Calculated properties

compound; symmetry; case; method; result; lab value
NaCl-type ScAs; -; spin polarization neglected; DFT (r2SCAN); "density 4.85 g/cm³; cohesive energy 5.03 eV/atom; states at Fermi level 0.107 per eV per atom"; ScAs (Fm-3m): cohesive energy = 227 kcal/mol (six-coordinate structure)
LaB2C2; I4/mcm; -; DFT (r2SCAN); "absorption of a small sphere in water (400 to 700 nm) 16 μm²/μm³; absorption of a small sphere in water (700 to 1350 nm) 19 μm²/μm³"; -
LiInHfBr6; P-31c; -; r²SCAN+rVV10; "mean Bader charge (Li) 0.91 e; mean Bader charge (In) 0.79 e; mean Bader charge (Hf) 2.32 e; mean Bader charge (Br) -0.67 e"; -
MgRh6As4 (magnesium rhodium arsenide); #187; -; DFT (r2SCAN); "electron phonon coupling lambda 0.46; three lowest branches share of lambda 21 %; superconducting temperature 0.70 K; superconducting temperature anisotropic 0.70 K; superconducting temperature by McMillan's formula 0.80 K; superconducting temperature by Allen and Dynes formula 0.82 K"; -